Ag3NbTe4 (P-43m), absolute temperature 600 K; r2SCAN+rVV10; frequency below which heat is carried in 100 nm grains (50%) 23 cm-1; frequency below which heat is carried in 100 nm grains (90%) 49 cm-1
Sc3BO6 (Cmc21), at 600 K; r2SCAN meta-GGA; frequency below which heat is carried in 100 nm grains (50%) 104 cm-1; frequency below which heat is carried in 100 nm grains (90%) 453 cm-1
Sr6AlIr2O12 (C2/m), at 300 K; r2SCAN meta-GGA; frequency below which heat is carried in 100 nm grains (50%) 69 cm-1; frequency below which heat is carried in 100 nm grains (90%) 200 cm-1
Gd2S3 (gadolinium sesquisulfide) (Pnma), absolute temperature 300 K; r2SCAN meta-GGA; frequency below which heat is carried in 100 nm grains (50%) 62 cm-1; frequency below which heat is carried in 100 nm grains (90%) 135 cm-1
AuGeLa3Se7 (P63), absolute temperature 300 K; r2SCAN+rVV10; frequency below which heat is carried in 100 nm grains (50%) 34 cm-1; frequency below which heat is carried in 100 nm grains (90%) 92 cm-1
BiTeCl (bismuth telluride chloride) (P63mc), absolute temperature 600 K; r2SCAN+rVV10; frequency below which heat is carried in 100 nm grains (50%) 34 cm-1; frequency below which heat is carried in 100 nm grains (90%) 70 cm-1
PbVO3Cl (Pnma), at 300 K; r2SCAN+rVV10; frequency below which heat is carried in 100 nm grains (50%) 235 cm-1; frequency below which heat is carried in 100 nm grains (90%) 482 cm-1
HfZr2Pd4Sb4 (I-42m), at 600 K; r2SCAN meta-GGA; frequency below which heat is carried in 100 nm grains (50%) 52 cm-1; frequency below which heat is carried in 100 nm grains (90%) 120 cm-1
La2HfSe5 (Pnma), at 300 K; r2SCAN meta-GGA; frequency below which heat is carried in 100 nm grains (50%) 43 cm-1; frequency below which heat is carried in 100 nm grains (90%) 120 cm-1
CuAl2Cr3S8 (R3m), at 300 K; r2SCAN meta-GGA; frequency below which heat is carried in 100 nm grains (50%) 75 cm-1; frequency below which heat is carried in 100 nm grains (90%) 185 cm-1
YTa7O19 (yttrium heptatantalate) (P-6c2), absolute temperature 300 K; r2SCAN meta-GGA; frequency below which heat is carried in 100 nm grains (50%) 63 cm-1; frequency below which heat is carried in 100 nm grains (90%) 314 cm-1
CsSe3Sn (P-1), absolute temperature 300 K; r2SCAN+rVV10; frequency below which heat is carried in 100 nm grains (50%) 27 cm-1; frequency below which heat is carried in 100 nm grains (90%) 118 cm-1
VN (I41md), at 300 K; r2SCAN meta-GGA; frequency below which heat is carried in 100 nm grains (50%) 285 cm-1; frequency below which heat is carried in 100 nm grains (90%) 420 cm-1
CdAs2O6 (P-31m), at 600 K; r2SCAN meta-GGA; frequency below which heat is carried in 100 nm grains (50%) 123 cm-1; frequency below which heat is carried in 100 nm grains (90%) 413 cm-1
Cs3Fe2Br9 (P63/mmc), at 300 K; r2SCAN+U+rVV10; frequency below which heat is carried in 100 nm grains (50%) 25 cm-1; frequency below which heat is carried in 100 nm grains (90%) 58 cm-1
double perovskite Ca2InO6Os, absolute temperature 300 K; r2SCAN meta-GGA; frequency below which heat is carried in 100 nm grains (50%) 79 cm-1; frequency below which heat is carried in 100 nm grains (90%) 251 cm-1